## BaHfF$_{6}$ (barium hafnium fluoride) (Cmme)
r2SCAN results
field gradient Vzz (Ba): 9.55 ×10²¹ V/m²
field gradient's asymmetry (Ba): 0.80
quadrupole coupling size (Ba): 54.5 MHz
highest NQR line (Ba): 30.0 MHz
field gradient Vzz (Hf): 20.5 ×10²¹ V/m²
field gradient's asymmetry (Hf): 0.51

## RbLi₂PbF₅ (P4/mmm)
r2SCAN results
hole mass (in the ab plane): 2.9 m_e